Calculated properties

With r²SCAN, we obtain for Zn4Al5 (I4/mmm) a computed E$_{gap}$ of 0.00 eV.
With r2SCAN+U, we obtain for the (112) surface plane of MnCrO$_4$ (manganese chromate) (Cmcm) (top layer O, then O) a specific surface energy of 0.52 J m⁻².
With r²SCAN, we obtain for Mn2VGa (P4/mmm) an ε$_2$^inter(0.5 eV) of 28, an ε$_2$^inter(0.75 eV) of 28, an ε$_2$^inter(1 eV) of 25, an ε$_2$^inter(1.25 eV) of 21, an ε$_2$^inter(1.5 eV) of 22 and an ε$_2$^inter(2 eV) of 20.
With r2SCAN+rVV10 with HSE06 band edges, we obtain for Ga$_4$GeO$_8$(001) [C2/m] deposited on AgAlTe$_2$(110) [I$\bar{4}$2d] a barrier height for holes going from the film to the substrate of -3.08 eV and a barrier height for electrons going from the substrate to the film of -0.79 eV.
Calculations on InGaCuO$_4$ (Cm) with HSE yield a net spin moment of 0.14 μB per atom.
With optB86b-vdW, we obtain for LaIrCo$_2$ (R$\bar{3}$m) (keeping the LaFeCo$_2$ lattice) a net spin moment of 0.46 μB per atom.
With r²SCAN, we obtain for YHfPd$_6$ (P4/mmm) a reflectance at 450 nm of 64 %, a reflectance at 550 nm of 59 %, a reflectance at 633 nm of 55 % and a reflectance at 650 nm of 54 %.
Calculations on MnFeB$_8$ (P2/m) with GGA-PBEsol yield an average DOS within approximately ±0.2 eV of the Fermi level of 0.198 states/eV per atom, a spin polarisation of the electronic states near the Fermi level of -9.94 %, a Hill shear modulus of 229.0 GPa, an E$_{VRH}$ of 543.7 GPa, a largest single-site spin moment (m$_{max}$) of 0.501 μ_B and a ν$_{VRH}$ of 0.187.
Calculations on SiO$_2$ (silica) (Pmma) with r²SCAN yield an enthalpy of formation of -3.00 eV per atom. Experimentally, SiO2 (α-quartz, P3121) has a formation enthalpy of -217 kcal/mol, or -3.137 eV/atom (298 K).
With r2SCAN+D3(BJ)+SOC, we obtain for 3R-tungsten disulfide (shear strain of +2.25% between the [11$\bar{2}$0] and [0001] directions) a strain-induced change in total energy of 0.463 meV atom⁻¹ and a stress in shear of 0.366 GPa.
With BLYP, we obtain for a MnHfSb$_2$(10$\bar{1}$0) slab (P$\bar{3}$m1) (6.9 Å thick film) a net spin moment of 0.89 μB per atom.
With r2SCAN shifted to the HSE06 gap + spin-orbit coupling, we obtain for SrCdBiF (P4/nmm) a computed absorption edge offset above E$_g$ of 0.15 eV, a direct absorption edge (α = 10 μm⁻¹) of 1.77 eV, a linear absorption coefficient (direct transitions, 589 nm) of 22 per μm and a limiting efficiency of a 0.5-micrometre-thick solar cell based on the direct absorption spectrum of 11.8 %.
Calculations on Fe$_3$Co (P4/mmm) with r²SCAN yield a color coordinate L* of 77, an a* of 1, a yellowness (b*) of 0.00 and a C*$_{ab}$ of 1.
Calculations on MnSnSe$_4$ (C2/m) with r2SCAN+rVV10 yield a saturation magnetization of 0.24 T and a spin polarization P at the Fermi energy of 25 %.
Calculations on TiNbSe$_4$ (P2/m) (-2% (001) biaxial strain) with r2SCAN+D3(BJ) yield a distance from Ti to its farthest first-shell neighbor of 2.548 angstrom and a (001) out-of-plane strain of 1.190 %.
With r²SCAN, we obtain for Sr2BiAmO6 (P21/c) a per-atom electron population of the occupied Bi(6s) states of 1.7, an occupied Bi 6s band centre relative to the VBM of -8.46 eV, a per-atom electron population of the occupied Bi(6p) states of 1.3, an occupied Bi 6p band centre relative to the VBM of -4.31 eV, a per-atom electron population of the occupied Am(6d) states of 1.5 and an occupied Am 6d band centre relative to the VBM of -3.53 eV.
Calculations on substitutional oxygen (O$_\text{Se}$) in gray selenium with r2SCAN+rVV10 with HSE06 band edges yield a PL band width W(300 K) for hole capture by the -1 state of 0.37 eV.
Calculations on CuNb$_2$CS$_2$ (P3m1) with r²SCAN yield an enthalpy of formation of -0.85 eV per atom.
Calculations on the (110) surface of VRu2Zn (Fm-3m) (8.4 Å film) with r²SCAN yield a specific surface energy of 2.42 J m⁻².
With r2SCAN+rVV10, we obtain for BaSc2Sb2 (I4/mmm) a per-atom electron population of the occupied Ba(5p) states of 6.0, a barycentre of the filled part of the Ba 5p band referenced to the Fermi energy of -14.39 eV, a per-atom electron population of the occupied Sc(3d) states of 1.9, a barycentre of the filled part of the Sc 3d band referenced to the Fermi energy of -1.69 eV, a per-atom electron population of the occupied Sb(5s) states of 1.7 and a barycentre of the filled part of the Sb 5s band referenced to the Fermi energy of -9.56 eV.
With r2SCAN+U, we obtain for Ra2FePuO6 (Fm-3m) a per-atom electron population of the occupied Fe(3d) states of 5.6, an occupied Fe 3d band centre relative to the VBM of -5.89 eV, a per-atom electron population of the occupied Pu(6d) states of 1.7, an occupied Pu 6d band centre relative to the VBM of -3.41 eV, a per-atom electron population of the occupied Pu(5f) states of 4.7 and an occupied Pu 5f band centre relative to the VBM of -1.66 eV.
Calculations on a hydrogen interstitial (H$_\text{i}$) in ordered BaSe$_{0.8}$S$_{0.2}$ (Immm) with HSE yield a (+1/−1) thermodynamic transition level above the valence band edge of 1.89 eV and a (+1/−1) thermodynamic transition level below the conduction band edge of 0.94 eV.
With r²SCAN, we obtain for TbNiGa (Pnma) a K$_0$ of 98 GPa.
With r2SCAN+U, we obtain for Ca$_2$NiPtO$_6$ (P2$_1$/c) a magnetic moment at the Ni site of 1.55 μ_B and a magnetic moment at the Pt site of -0.47 μ_B.